According to r2SCAN+rVV10, BaO₂(001) [I4/mmm]/La₂TiO₅(001) [Pnma] has an ideal work of separation (W_sep) of 1.10 J m⁻², a shortest film–substrate distance of 2.21 angstrom and an interface dipole (ID) of 0.12 eV.

At the r2SCAN+rVV10 level, MgGeP₂(001) [I-42d]/SrO₂(001) [I4/mmm] shows an ideal work of separation (W_sep) of 2.25 J m⁻², a shortest film–substrate distance of 1.59 angstrom and an interface dipole (ID) of 1.94 eV.

At the r2SCAN+rVV10 level, 6H SiC(0001)A/ZnGa₂O₄(111) [Fd-3m], lattice match 2 shows an ideal work of separation (W_sep) of 6.40 J m⁻² and a shortest film–substrate distance of 1.71 angstrom.

According to r2SCAN+rVV10, ScB₁₂(100) [Fm-3m]/LaBi(100) [Fm-3m] has an ideal work of separation (W_sep) of 1.47 J m⁻², a shortest film–substrate distance of 2.37 angstrom and a Φ(film) − Φ(substrate) of 1.26 eV.

At the r2SCAN+rVV10 level, VRh₃(100) [Pm-3m]/MgGeAs₂(001) [I-42d] (remark: this method failed a lab check: work of separation) shows an ideal work of separation (W_sep) of 3.14 J m⁻².

At the r2SCAN+rVV10 level, Fd-3m Lu2Ti2O7(110) on Fm-3m AgCl(110) shows an ideal work of separation (W_sep) of 0.78 J m⁻², a shortest film–substrate distance of 2.27 angstrom and an interface dipole (ID) of -1.80 eV.

According to r2SCAN+rVV10, P4/mmm TiAlN2(001) [rock salt (100)] on I4/m Nb5Te4(110) has an ideal work of separation (W_sep) of 1.17 J m⁻², a shortest film–substrate distance of 2.35 angstrom and a Φ(film) − Φ(substrate) of -2.25 eV.

At the r2SCAN+rVV10 level, Hf₂N₂S(0001) [P-3m1]/BaMg₂Sb₂(0001) [P-3m1] shows an ideal work of separation (W_sep) of 0.79 J m⁻², a shortest film–substrate distance of 2.14 angstrom and an interface dipole (ID) of 0.44 eV.

According to r2SCAN+rVV10, Nb₄AlC₃(0001) [P6₃/mmc]/CuAl(11-2) [C2/m] has an ideal work of separation (W_sep) of 3.65 J m⁻², a shortest film–substrate distance of 2.56 angstrom and a Φ(film) − Φ(substrate) of 0.167 eV.

According to r2SCAN+rVV10, AgGaS₂(110) [I-42d]/AsS₂(100) [P2₁] has an ideal work of separation (W_sep) of 0.42 J m⁻², a shortest film–substrate distance of 2.27 angstrom and an interface dipole (ID) of 0.47 eV.

According to r2SCAN+rVV10, Fd-3m TiW(100) [bcc (100)] on Fm-3m CaS(100) (remark: this method failed a lab check: work of separation) has an ideal work of separation (W_sep) of 1.09 J m⁻².

At the r2SCAN+rVV10 level, Hf₂Te(001) [C2/m]/PtSe₂(0001) [P-3m1] shows an ideal work of separation (W_sep) of 0.808 J m⁻², a shortest film–substrate distance of 2.68 angstrom and a Φ(film) − Φ(substrate) of -1.52 eV.